Calculations on a vacancy on the H sublattice in C4H5AgN2 (P21/c) (at (0.16, 0.48, 0.11) on a 4e lattice site) with r²SCAN+rVV10 with HSE06 band edges yield a number of unpaired spins in charge state +1 of 0.00, a number of unpaired spins in charge state 0 of 1 and a number of unpaired spins in charge state -1 of 0.00.
With PBEsol, we obtain for ordered Ge0.25Si0.75 (P3m1) a calculated band-gap energy of 0.22 eV.